First-principles data

triclinic BaZnP$_2$O$_7$ [P-1, No. 2], vacant oxygen site, most favourable growth environment for this defect, position 2i, (x, y, z) = (0.07, 0.89, 0.3) by r2SCAN with HSE06 band edges -> formation energy with Fermi level in mid gap 1.42 eV
rhombohedral Zn$_4$SeS$_3$ [R3m, No. 160], antisite sulfur on the zinc sublattice, Wyckoff 3a (0, 0, 0.5), at the chemical potential limit that most favors the defect by r2SCAN with HSE06 band edges (remark: further charges may be stable) -> formation energy with Fermi level in mid gap 2.85 eV
AgNO3 [R3c], Li on Ag's site, in equilibrium with the phases into which the crystal would decompose by r2SCAN with HSE06 band edges -> formation energy with Fermi level in mid gap 0.19 eV
AgMg2InSe4 [I-42m], Ag on Mg's site, in the growth that favours it most by r2SCAN+rVV10 with HSE06 band edges -> formation energy with Fermi level in mid gap 0.49 eV
BeZnGe2As4 [I-4], As vacancy, in the growth that favours it most by r2SCAN with HSE06 band edges (remark: further charges may be stable) -> formation energy with Fermi level in mid gap 1.77 eV
wurtzite CdSe [P6$_3$mc, No. 186], lanthanum on the cadmium site, in the growth regime where the defect forms most readily by r2SCAN+rVV10 with HSE06 band edges (remark: further charges may be stable) -> formation energy with Fermi level in mid gap 0.64 eV
monoclinic AgPO$_3$ [P2$_1$/c, No. 14], calcium on the silver site, in the growth regime where the defect forms most readily by r2SCAN with HSE06 band edges -> formation energy with Fermi level in mid gap 1.67 eV
hexagonal-diamond Ge [P6$_3$/mmc, No. 194], lithium interstitial defect, in the growth regime where the defect forms most readily by r2SCAN with HSE06 band edges -> formation energy with Fermi level in mid gap 0.63 eV
orthorhombic Ga$_3$Al$_2$P$_3$S$_3$ [Pmm2, No. 25], magnesium on the aluminum site, in the growth regime where the defect forms most readily by r2SCAN with HSE06 band edges (remark: further charges may be stable) -> formation energy with Fermi level in mid gap 0.90 eV
monoclinic Na$_3$Tm$_2$InSe$_6$ [C2/m, No. 12], magnesium on the indium site, in the growth regime where the defect forms most readily by r2SCAN+rVV10 with HSE06 band edges (remark: further charges may be stable) -> formation energy with Fermi level in mid gap -0.32 eV
monoclinic Ba$_2$LaTaO$_6$ [P2$_1$/c, No. 14], vacant oxygen site, 4e position (0.2, 0.0, 0.27), grown under conditions most conducive to this defect by r2SCAN with HSE06 band edges (remark: further charges may be stable) -> formation energy with Fermi level in mid gap -1.54 eV
c-BP, silicon on the boron site, in the growth regime where the defect forms most readily by r2SCAN with HSE06 band edges (remark: further charges may be stable) -> formation energy with Fermi level in mid gap 1.37 eV
La3AgSiS7 [P63], Ag vacancy, in the growth that favours it most by r2SCAN with HSE06 band edges -> formation energy with Fermi level in mid gap -0.03 eV
monoclinic Sr$_4$Bi$_2$O$_9$ [P2$_1$/c, No. 14], nitrogen on the oxygen site, position 4e, fractional coordinates 0.23, 0.54, 0.47, with the crystal's decomposition phases as atomic reservoirs by r2SCAN with HSE06 band edges -> formation energy with Fermi level in mid gap 2.50 eV
orthorhombic Ca$_2$Ge, native germanium interstitial, in the growth regime where the defect forms most readily by r2SCAN with HSE06 band edges -> formation energy with Fermi level in mid gap 1.93 eV
orthorhombic In$_2$Se$_3$ [Imm2, No. 44], arsenic on the selenium site, Wyckoff position 4d (0, 0.35, 0.21), growth conditions most favorable for the defect by r2SCAN+rVV10 with HSE06 band edges -> formation energy with Fermi level in mid gap 0.66 eV
Pb5O4(SO4) [P21/c], O vacancy, site 4e at 0.14 0.67 0.21, in the growth that favours it most by r2SCAN with HSE06 band edges (remark: further charges may be stable) -> formation energy with Fermi level in mid gap 0.74 eV
cubic MgHg$_3$S$_4$ [P-43m, No. 215], vacant sulfur site, in the growth regime where the defect forms most readily by r2SCAN+rVV10 with HSE06 band edges -> formation energy with Fermi level in mid gap 0.91 eV
Cu2CdGeSe2S2 [Fmm2], F on Se's site, in the growth that favours it most by r2SCAN with HSE06 band edges -> formation energy with Fermi level in mid gap 1.17 eV
Li2CdSiS4 [Pmn21], Ni on Li's site, in the growth that favours it most by r2SCAN with HSE06 band edges (remark: further charges may be stable) -> formation energy with Fermi level in mid gap 0.65 eV
rhombohedral Sc$_6$WO$_{12}$ [R-3, No. 148], native oxygen interstitial, in the growth regime where the defect forms most readily by r2SCAN with HSE06 band edges -> formation energy with Fermi level in mid gap 2.03 eV
BaYAgSe3 [Cmcm], N on Se's site, site 4c at 0 0.08 0.25, in the growth that favours it most by r2SCAN+rVV10 with HSE06 band edges -> formation energy with Fermi level in mid gap 2.86 eV
monoclinic CaTe$_2$O$_5$ [P2$_1$/c, No. 14], antisite tellurium on the calcium sublattice, in the growth regime where the defect forms most readily by r2SCAN with HSE06 band edges (remark: further charges may be stable) -> formation energy with Fermi level in mid gap 1.25 eV
MgHg2S3 [Imm2], interstitial H, in the growth that favours it most by r2SCAN+rVV10 with HSE06 band edges -> formation energy with Fermi level in mid gap 0.74 eV
monoclinic InAl$_2$As$_3$ [Cc, No. 9], antisite arsenic on the aluminum sublattice, Wyckoff 4a (0.0, 0.42, 1), at the chemical potential limit that most favors the defect by r2SCAN+rVV10 with HSE06 band edges -> formation energy with Fermi level in mid gap 1.67 eV
tetragonal AlPS$_4$ [P-42c, No. 112], chlorine on the sulfur site, in the growth regime where the defect forms most readily by r2SCAN+rVV10 with HSE06 band edges -> formation energy with Fermi level in mid gap 1.35 eV
rhombohedral Y$_3$ScO$_6$ [R-3, No. 148], native oxygen interstitial, in the growth regime where the defect forms most readily by r2SCAN with HSE06 band edges -> formation energy with Fermi level in mid gap 0.63 eV
orthorhombic Cd$_2$ZnTe$_2$Se [Cmc2$_1$, No. 36], hydrogen interstitial defect, in the growth regime where the defect forms most readily by r2SCAN+rVV10 with HSE06 band edges -> formation energy with Fermi level in mid gap 1.96 eV
monoclinic Bi$_2$MgO$_4$ [C2/m, No. 12], tin on the bismuth site, in the growth regime where the defect forms most readily by r2SCAN with HSE06 band edges -> formation energy with Fermi level in mid gap 1.23 eV
orthorhombic Cd$_4$Te$_3$S [Pmn2$_1$, No. 31], vacant tellurium site, Wyckoff 2a (0, 0.16, 0.62), at the chemical potential limit that most favors the defect by r2SCAN+rVV10 with HSE06 band edges (remark: further charges may be stable) -> formation energy with Fermi level in mid gap 1.58 eV
CuScHfS4 [Imma], Nb on Hf's site, in the growth that favours it most by r2SCAN with HSE06 band edges -> formation energy with Fermi level in mid gap 0.39 eV
rhombohedral Y$_3$IrO$_6$ [R-3, No. 148], nitrogen on the oxygen site, 18f position, fractional coordinates 0.03, 0.2, 0.89, synthesis conditions most favouring the defect by r2SCAN with HSE06 band edges (remark: further charges may be stable) -> formation energy with Fermi level in mid gap 2.59 eV